Calculated properties

Sn2P2S6 (space group R-3), holes; HSE06 + SOC; highest power factor over relaxation time (300 K): 20 ×10¹⁰ W/(m K² s); highest power factor over relaxation time (600 K): 40 ×10¹⁰ W/(m K² s); highest power factor over relaxation time (900 K): 55 ×10¹⁰ W/(m K² s)
OsSbTe (space group No. 14), holes in the valence band; r2SCAN + SOC (remark: The undoped crystal's own electrons and holes change the coefficient by 10 μV/K or more up to 10¹⁹ per cm³ at 900 K, and the second set's often at heavier doping and lower temperature too. Those values hang on the gap, and on giving electrons and holes the same relaxation time. r2SCAN usually makes a gap too narrow. HSE06 gives these bands a gap of 1.34 eV); highest power factor over relaxation time (300 K): 17 ×10¹⁰ W/(m K² s); highest power factor over relaxation time (600 K): 33 ×10¹⁰ W/(m K² s); highest power factor over relaxation time (900 K): 39 ×10¹⁰ W/(m K² s)
Na2GeO3 (space group Cmc21), electrons; r2SCAN + SOC; highest power factor over relaxation time (300 K): 2.7 ×10¹⁰ W/(m K² s); highest power factor over relaxation time (600 K): 7.6 ×10¹⁰ W/(m K² s); highest power factor over relaxation time (900 K): 14 ×10¹⁰ W/(m K² s)
Cu2HgSnS4 (space group No. 31), holes in the valence band; r2SCAN + SOC (remark: The undoped crystal's own electrons and holes change the coefficient by 10 μV/K or more up to 10¹⁹ per cm³ at 300 K, up to 10²⁰ at 600 K and up to 10²⁰ at 900 K, and the second set's often at heavier doping and lower temperature too. Those values, of which some even have their sign reversed, hang on the gap, and on giving electrons and holes the same relaxation time. r2SCAN usually makes a gap too narrow. HSE06 gives these bands a gap of 0.74 eV); highest power factor over relaxation time (with a coefficient of at least 100 microvolt per K, 300 K): 9.6 ×10¹⁰ W/(m K² s)
BaBiVO5 (space group P-1), electrons; HSE06 + SOC; highest power factor over relaxation time (300 K): 10 ×10¹⁰ W/(m K² s); highest power factor over relaxation time (600 K): 15 ×10¹⁰ W/(m K² s); highest power factor over relaxation time (900 K): 15 ×10¹⁰ W/(m K² s)
6-manganese tetraphosphide, holes in the valence band; r2SCAN + SOC (remark: The undoped crystal's own electrons and holes change the coefficient by 10 μV/K or more up to 10¹⁸ per cm³ at 600 K and up to 10¹⁹ at 900 K, and the second set's often at heavier doping and lower temperature too. Those values hang on the gap, and on giving electrons and holes the same relaxation time. r2SCAN usually makes a gap too narrow); highest power factor over relaxation time (with a coefficient of at least 100 microvolt per K, 300 K): 5.9 ×10¹⁰ W/(m K² s)
BaSrAuP (space group No. 216), holes in the valence band; r2SCAN + SOC (remark: The undoped crystal's own electrons and holes change the coefficient by 10 μV/K or more up to 10¹⁹ per cm³ at 900 K, and the second set's often at heavier doping and lower temperature too. Those values hang on the gap, and on giving electrons and holes the same relaxation time. r2SCAN usually makes a gap too narrow. HSE06 gives these bands a gap of 0.91 eV); highest power factor over relaxation time (with a coefficient of at least 100 microvolt per K, 300 K): 27 ×10¹⁰ W/(m K² s)
Sr2HfS4 (space group Pbam), electrons; r2SCAN + SOC; highest power factor over relaxation time (300 K): 8.9 ×10¹⁰ W/(m K² s); highest power factor over relaxation time (600 K): 24 ×10¹⁰ W/(m K² s); highest power factor over relaxation time (900 K): 35 ×10¹⁰ W/(m K² s)
yttrium orthoscandate (space group No. 74), holes in the valence band; HSE06 + SOC; highest power factor over relaxation time (300 K): 5.0 ×10¹⁰ W/(m K² s); highest power factor over relaxation time (600 K): 13 ×10¹⁰ W/(m K² s); highest power factor over relaxation time (900 K): 24 ×10¹⁰ W/(m K² s)
Ba2Bi2O5 (space group No. 14), holes in the valence band; HSE06 + SOC; highest power factor over relaxation time (300 K): 9.3 ×10¹⁰ W/(m K² s); highest power factor over relaxation time (600 K): 22 ×10¹⁰ W/(m K² s); highest power factor over relaxation time (900 K): 27 ×10¹⁰ W/(m K² s)
Ca2ZnWN4 (space group No. 31), electrons as charge carriers; r2SCAN + SOC; highest power factor over relaxation time (300 K): 8.5 ×10¹⁰ W/(m K² s); highest power factor over relaxation time (600 K): 19 ×10¹⁰ W/(m K² s); highest power factor over relaxation time (900 K): 29 ×10¹⁰ W/(m K² s)
BaSr2GaO4F (space group No. 140), electrons as charge carriers; r2SCAN + SOC; highest power factor over relaxation time (300 K): 2.6 ×10¹⁰ W/(m K² s); highest power factor over relaxation time (600 K): 7.2 ×10¹⁰ W/(m K² s); highest power factor over relaxation time (900 K): 13 ×10¹⁰ W/(m K² s)
tetragonal BaC2 (space group I4/mmm), electrons; HSE06 + SOC; highest power factor over relaxation time (300 K): 7.3 ×10¹⁰ W/(m K² s); highest power factor over relaxation time (600 K): 20 ×10¹⁰ W/(m K² s); highest power factor over relaxation time (900 K): 37 ×10¹⁰ W/(m K² s)
Ba2CaSeO6 (space group No. 225), electrons as charge carriers; r2SCAN + SOC; highest power factor over relaxation time (with a coefficient of at least 100 microvolt per K, 300 K): 2.9 ×10¹⁰ W/(m K² s); highest power factor over relaxation time (with a coefficient of at least 100 microvolt per K, 600 K): 9.5 ×10¹⁰ W/(m K² s)
terbium oxysulfide (space group No. 164), electrons as charge carriers; hybrid DFT (HSE06); highest power factor over relaxation time (with a coefficient of at least 100 microvolt per K, 600 K): 20 ×10¹⁰ W/(m K² s)
LiSbF4 (space group P213), holes; r2SCAN + SOC (remark: The holes are so heavy that they may hop rather than move in bands, which the calculation assumes); highest power factor over relaxation time (300 K): 11 ×10¹⁰ W/(m K² s); highest power factor over relaxation time (600 K): 10 ×10¹⁰ W/(m K² s); highest power factor over relaxation time (900 K): 10 ×10¹⁰ W/(m K² s)
CoGeS (space group P21/c), holes; HSE06 + SOC; highest power factor over relaxation time (300 K): 13 ×10¹⁰ W/(m K² s); highest power factor over relaxation time (600 K): 39 ×10¹⁰ W/(m K² s); highest power factor over relaxation time (900 K): 63 ×10¹⁰ W/(m K² s)
ordered CdTe0.25S0.75 (space group No. 160), holes in the valence band; r2SCAN + SOC (remark: The undoped crystal's own electrons and holes change the coefficient by 10 μV/K or more up to 10¹⁹ per cm³ at 300 K, up to 10¹⁹ at 600 K and up to 10²⁰ at 900 K, and the second set's often at heavier doping and lower temperature too. Those values, of which some even have their sign reversed, hang on the gap, and on giving electrons and holes the same relaxation time. r2SCAN usually makes a gap too narrow. HSE06 gives these bands a gap of 0.37 eV); highest power factor over relaxation time (with a coefficient of at least 100 microvolt per K, 900 K): 5.9 ×10¹⁰ W/(m K² s)
potassium hexacyanoplatinate (space group No. 162), electrons as charge carriers; HSE06 + SOC (remark: The electrons are so heavy that they may hop rather than move in bands, which the calculation assumes); highest power factor over relaxation time (300 K): 7.2 ×10¹⁰ W/(m K² s); highest power factor over relaxation time (600 K): 5.1 ×10¹⁰ W/(m K² s); highest power factor over relaxation time (900 K): 3.7 ×10¹⁰ W/(m K² s)
CuHg2BS4 (space group I-4), holes; r2SCAN + SOC (remark: The undoped crystal's own electrons and holes change the coefficient by 10 μV/K or more up to 10¹⁹ per cm³ at 600 K and up to 10²⁰ at 900 K, and the second set's often at heavier doping and lower temperature too. Those values, of which some even have their sign reversed, hang on the gap, and on giving electrons and holes the same relaxation time. r2SCAN usually makes a gap too narrow. HSE06 gives these bands a gap of 1.27 eV); highest power factor over relaxation time (300 K): 25 ×10¹⁰ W/(m K² s); highest power factor over relaxation time (600 K): 54 ×10¹⁰ W/(m K² s); highest power factor over relaxation time (900 K): 66 ×10¹⁰ W/(m K² s)
Ba2MgAsP (space group No. 36), electrons as charge carriers; r2SCAN + SOC; highest power factor over relaxation time (with a coefficient of at least 100 microvolt per K, 300 K): 3.6 ×10¹⁰ W/(m K² s); highest power factor over relaxation time (with a coefficient of at least 100 microvolt per K, 600 K): 12 ×10¹⁰ W/(m K² s); highest power factor over relaxation time (with a coefficient of at least 100 microvolt per K, 900 K): 30 ×10¹⁰ W/(m K² s)